Calculated properties

Within DFT-r2SCAN, Na4HgF7 [Cm, #8] is found to have a Hg magnetic moment of 0.20 Bohr magnetons.
Within r²SCAN+U, LiCeIn2Cl6 [C2/m, #12] is found to have a Ce magnetic moment of 0.99 Bohr magnetons.
Within r²SCAN+U, Ba10MnRu4O20 [I4/mmm] is found to have a Mn magnetic moment of 3.12 Bohr magnetons.
Within DFT-r2SCAN, GdFe2B2 [I4/mmm, #139] is found to have a Gd magnetic moment of 7.12 Bohr magnetons, a Fe magnetic moment of -1.71 Bohr magnetons and a B magnetic moment of 0.12 Bohr magnetons.
Within DFT-r2SCAN, K2Pd3US6 [Fmmm, #69] is found to have a U magnetic moment of 1.80 Bohr magnetons.
Na6AgF12 [R-3, #148] was studied in DFT-r2SCAN, where its Ag magnetic moment equals 0.96 Bohr magnetons.
Within DFT-r2SCAN, Ra2AmIrO6 [Fm-3m] is found to have an Am magnetic moment of 5.04 Bohr magnetons, an Ir magnetic moment of -0.66 Bohr magnetons and an O magnetic moment of -0.13 Bohr magnetons.
Ag6PbF12 [R-3, #148] was studied in DFT-r2SCAN, where its Ag magnetic moment equals 0.22 Bohr magnetons.
Zr4MnFe3 [P4/mmm, #123] was studied in DFT-r2SCAN, where its Mn magnetic moment equals 3.55 Bohr magnetons.
SrHfCu4Al2 [P-6m2, #187] was studied in DFT-r2SCAN, where its Sr magnetic moment equals 0.05 Bohr magnetons and its Hf magnetic moment equals 0.03 Bohr magnetons.
Y5Ir2Bi [I4/mcm] was studied in DFT-r2SCAN, where its Ir magnetic moment equals 0.04 Bohr magnetons.
Within r²SCAN+U, Cs2KUF8 [I-4m2, #119] is found to have a U magnetic moment of 0.87 Bohr magnetons.
Mg2Mn3O8 [R3m, #160] was studied in r²SCAN+U, where its Mn magnetic moment equals 2.63 Bohr magnetons.
Within r²SCAN+rVV10, Rb3NaPa3Se8 [R-3m, #166] is found to have a Pa magnetic moment of 0.95 Bohr magnetons.
Within DFT-r2SCAN, EuOsRhSi2 [I-4m2] is found to have a Eu magnetic moment of 6.68 Bohr magnetons and an Os magnetic moment of -0.04 Bohr magnetons.
Within r²SCAN+U, Rb2Pu(PO4)2 [P-3, #147] is found to have a Pu magnetic moment of 3.60 Bohr magnetons.
Np2N3 [Ia-3, #206] was studied in DFT-r2SCAN, where its N magnetic moment equals -0.20 Bohr magnetons.
Within DFT-r2SCAN, Sr2Cu2PuS5 [C2/m, #12] is found to have a Cu magnetic moment of -0.08 Bohr magnetons and a Pu magnetic moment of 4.19 Bohr magnetons.
Within DFT-r2SCAN, V4Cr2Ga3N3 [C2/c, #15] is found to have a Cr magnetic moment of 2.28 Bohr magnetons.
TlPb2OsO6 [P21/c, #14] was studied in DFT-r2SCAN, where its Os magnetic moment equals 0.47 Bohr magnetons.
Ac5Pd2O12 [C2/m, #12] was studied in DFT-r2SCAN, where its Pd magnetic moment equals 0.13 Bohr magnetons.
Within DFT-r2SCAN, Cs2MnFe(CN)6 [Fm-3m, #225] is found to have a Mn magnetic moment of 4.22 Bohr magnetons and a Fe magnetic moment of 0.06 Bohr magnetons.
Within r²SCAN+U, YCrTiO6 [Cc, #9] is found to have a Cr magnetic moment of 0.94 Bohr magnetons.
Within r²SCAN+rVV10, K2UPuS4 [P2/m, #10] is found to have a U magnetic moment of 2.47 Bohr magnetons and a Pu magnetic moment of 4.85 Bohr magnetons.
Within r²SCAN+rVV10, Cs3Ce2YS6 [C2/m, #12] is found to have a Ce magnetic moment of 0.99 Bohr magnetons.
Sr2NiPaO6 [C2/m, #12] was studied in r²SCAN+U, where its Ni magnetic moment equals 1.03 Bohr magnetons.
EuTiO3Br [C2/m, #12] was studied in DFT-r2SCAN, where its Eu magnetic moment equals 5.94 Bohr magnetons and its Br magnetic moment equals -0.06 Bohr magnetons.
Within r²SCAN+rVV10, Cs4CeY3Se8 [R-3m] is found to have a Ce magnetic moment of 1.01 Bohr magnetons.
Within DFT-r2SCAN, HfMn6Co6 [Immm, #71] is found to have a Hf magnetic moment of -0.56 Bohr magnetons.
CsK2PuBr6 [P21/c] was studied in r²SCAN+U, where its Pu magnetic moment equals 4.80 Bohr magnetons.
Within DFT-r2SCAN, FeNi4Pt3 [Immm, #71] is found to have a Fe magnetic moment of 3.40 Bohr magnetons.
K3Cu2InF9 [C2/m] was studied in r²SCAN+U, where its Cu magnetic moment equals 0.42 Bohr magnetons.